crystal & symmetry & method & result \\
\hline
Au2In & Cmc21 & r2SCAN meta-GGA & E$_{hull}$ 3 meV atom⁻¹; cohesive energy (E$_{coh}$) 3.27 eV/atom; total DOS at the Fermi energy 0.27 per eV per atom; unrenormalized Sommerfeld coefficient γ$_0$ 1.89 mJ/(mol K²); mass per unit volume 14.01 g/cm³; formation energy per atom including spin-orbit coupling -0.186 eV/atom \\
Cu2Ag2AuZn2 & C2/m & r2SCAN meta-GGA & E$_{hull}$ 62 meV atom⁻¹; cohesive energy (E$_{coh}$) 2.89 eV/atom; total DOS at the Fermi energy 0.24 per eV per atom; unrenormalized Sommerfeld coefficient γ$_0$ 3.92 mJ/(mol K²); mass per unit volume 10.84 g/cm³; formation energy per atom including spin-orbit coupling -0.053 eV/atom \\
Pt8Sn & I4/mmm & r2SCAN meta-GGA & E$_{hull}$ 5 meV atom⁻¹; cohesive energy (E$_{coh}$) 5.58 eV/atom; total DOS at the Fermi energy 1.00 per eV per atom; unrenormalized Sommerfeld coefficient γ$_0$ 21.24 mJ/(mol K²); mass per unit volume 19.75 g/cm³; formation energy per atom including spin-orbit coupling -0.153 eV/atom \\
Cs2InF6 & P63mc & r2SCAN meta-GGA & E$_{hull}$ 93 meV atom⁻¹; cohesive energy (E$_{coh}$) 3.57 eV/atom; total DOS at the Fermi energy 1.12 per eV per atom; unrenormalized Sommerfeld coefficient γ$_0$ 23.67 mJ/(mol K²); mass per unit volume 4.53 g/cm³ \\
GdCu2Sn2 & P4/nmm & r2SCAN meta-GGA & E$_{hull}$ 20 meV atom⁻¹; cohesive energy (E$_{coh}$) 4.04 eV/atom; total DOS at the Fermi energy 0.30 per eV per atom; unrenormalized Sommerfeld coefficient γ$_0$ 3.50 mJ/(mol K²); mass per unit volume 8.49 g/cm³; formation energy per atom including spin-orbit coupling -0.373 eV/atom \\
hexagonal Sc$_6$RhAs$_2$ & P$\bar{6}$2m & r2SCAN meta-GGA & E$_{hull}$ 21 meV atom⁻¹; cohesive energy (E$_{coh}$) 4.89 eV/atom; total DOS at the Fermi energy 0.50 per eV per atom; unrenormalized Sommerfeld coefficient γ$_0$ 10.53 mJ/(mol K²); mass per unit volume 4.78 g/cm³ \\
Cu12ZnGa3 & P4/mmm & r2SCAN meta-GGA & E$_{hull}$ 7 meV atom⁻¹; cohesive energy (E$_{coh}$) 3.64 eV/atom; total DOS at the Fermi energy 0.31 per eV per atom; unrenormalized Sommerfeld coefficient γ$_0$ 11.5 mJ/(mol K²); mass per unit volume 8.91 g/cm³ \\
V2RuIr & P21/m & r2SCAN meta-GGA & E$_{hull}$ 19 meV atom⁻¹; cohesive energy (E$_{coh}$) 6.14 eV/atom; total DOS at the Fermi energy 0.59 per eV per atom; unrenormalized Sommerfeld coefficient γ$_0$ 5.60 mJ/(mol K²); mass per unit volume 12.08 g/cm³; formation energy per atom including spin-orbit coupling -0.453 eV/atom \\
Hf2Ru5AlB2 & P4/mbm & r2SCAN meta-GGA & E$_{hull}$ 0.0 meV atom⁻¹; cohesive energy (E$_{coh}$) 6.77 eV/atom; total DOS at the Fermi energy 0.55 per eV per atom; unrenormalized Sommerfeld coefficient γ$_0$ 13.0 mJ/(mol K²); mass per unit volume 11.49 g/cm³; formation energy per atom including spin-orbit coupling -0.753 eV/atom \\
orthorhombic La$_2$MgSi$_3$ & Fmmm & r2SCAN meta-GGA & E$_{hull}$ 69 meV atom⁻¹; cohesive energy (E$_{coh}$) 4.55 eV/atom; total DOS at the Fermi energy 0.29 per eV per atom; unrenormalized Sommerfeld coefficient γ$_0$ 4.14 mJ/(mol K²); mass per unit volume 4.59 g/cm³ \\
hexagonal LaSc$_2$Cu$_9$ & P6$_3$/mmc & r2SCAN meta-GGA & E$_{hull}$ 33 meV atom⁻¹; cohesive energy (E$_{coh}$) 4.10 eV/atom; total DOS at the Fermi energy 0.70 per eV per atom; unrenormalized Sommerfeld coefficient γ$_0$ 19.9 mJ/(mol K²); mass per unit volume 7.33 g/cm³ \\
LaRuCu & Imma & r2SCAN meta-GGA & E$_{hull}$ 7 meV atom⁻¹; cohesive energy (E$_{coh}$) 4.89 eV/atom; total DOS at the Fermi energy 0.70 per eV per atom; unrenormalized Sommerfeld coefficient γ$_0$ 4.95 mJ/(mol K²); mass per unit volume 9.26 g/cm³ \\